{"compound": "PtIn2", "space_group": "Fm-3m", "method": "LAK", "unit cell volume (Z = 4) [Å³]": 278.9, "volume per atom [Å³]": 23.24}
{"compound": "Ag", "space_group": "Im-3m", "method": "PBEsol", "unit cell volume [Å³]": 33.53, "number of atoms in the cell": 2}
{"compound": "trigonal ordered W0.5Mo0.5Al5", "space_group": "#149", "method": "r2SCAN+rVV10", "cell volume (12 atoms) [Å³]": 180.1}
{"compound": "NaCl-type HoBi", "method": "PET-OMat-S (machine-learned potential)", "unit cell volume [Å³]": 251.2, "number of atoms in the cell": 8}
{"compound": "orthorhombic ScZr2ZnCu2Al3", "space_group": "#38", "method": "r2SCAN", "volume of the unit cell (Z = 2) [Å³]": 303.8}
{"compound": "trigonal Ca2AuZn6", "space_group": "#164", "method": "HSE06", "conventional cell volume [Å³]": 173.1, "number of formula units Z": 1, "volume per atom [Å³]": 19.23}
{"compound": "tetragonal La2CoAl4Ge2", "space_group": "#139", "method": "r2SCAN", "unit cell volume [Å³]": 362.0, "number of atoms in the cell": 18}
{"compound": "orthorhombic La4NiCu3", "space_group": "#25", "method": "r2SCAN", "volume of the conventional unit cell [Å³]": 195.4, "number of formula units Z": 1}
{"compound": "hexagonal HfTaN2", "space_group": "#187", "method": "PBE", "unit cell volume [Å³]": 44.69, "number of formula units Z": 1}
{"compound": "triclinic C10H10FeN4O10", "space_group": "#2", "method": "r2SCAN+rVV10", "volume of the unit cell [Å³]": 336.7, "number of atoms in the cell": 35, "volume per atom [Å³]": 9.620}
{"compound": "tetragonal LaIrSi3", "space_group": "#107", "method": "PBEsol", "volume of the conventional unit cell [Å³]": 177.8, "number of formula units Z": 2, "volume per atom [Å³]": 17.78}
{"compound": "Cu4Ag2Au5", "space_group": "C2/m", "method": "r2SCAN", "conventional cell volume (Z = 2) [Å³]": 338.4}
{"compound": "trigonal ScIr4In4", "space_group": "#164", "method": "r2SCAN", "volume of the unit cell [Å³]": 491.7, "number of atoms in the cell": 27, "volume per atom [Å³]": 18.21}
{"compound": "rhombohedral Li3MoO3F3", "space_group": "#146", "method": "CHGNet 0.3.0 (machine-learned potential)", "cell volume (hexagonal axes, Z = 3) [Å³]": 326.9}
{"compound": "hexagonal LiCoO2", "space_group": "#186", "method": "PBE", "unit cell volume [Å³]": 66.21, "number of atoms in the cell": 8}
{"compound": "cubic InN", "space_group": "#216", "method": "PBE", "unit cell volume (8 atoms) [Å³]": 128.9}
{"compound": "rhombohedral Li3MoO3H3", "space_group": "#146", "method": "vdW-DF", "volume of the unit cell (hexagonal axes) [Å³]": 318.1, "number of atoms in the cell": 30}
{"compound": "hexagonal NbAuAl", "space_group": "#194", "method": "OFR2", "unit-cell volume [Å³]": 98.56, "number of formula units Z": 2}
{"compound": "hexagonal Ta3Te4", "space_group": "#176", "method": "PET-OMat-S (machine-learned potential)", "cell volume V (Z = 2) [Å³]": 369.2}
{"compound": "EuCuTeF", "space_group": "P4/nmm", "method": "r2SCAN+rVV10", "cell volume V (Z = 2) [Å³]": 158.2, "volume per atom [Å³]": 19.77}
{"compound": "tetragonal IrCo4", "space_group": "#87", "method": "PBEsol", "unit cell volume [Å³]": 110.6, "number of atoms in the cell": 10, "volume per atom [Å³]": 11.06}
{"compound": "monoclinic MgLa2ZrO6", "space_group": "#12", "method": "r2SCAN", "volume of the conventional unit cell (20 atoms) [Å³]": 264.6}
{"compound": "orthorhombic NaCrF3", "space_group": "#63", "method": "PBE", "unit cell volume (20 atoms) [Å³]": 254.4, "volume per atom [Å³]": 12.72}
{"compound": "rhombohedral V2Fe4AlSi", "space_group": "#166", "method": "r2SCAN", "conventional cell volume (hexagonal axes, Z = 3) [Å³]": 268.3}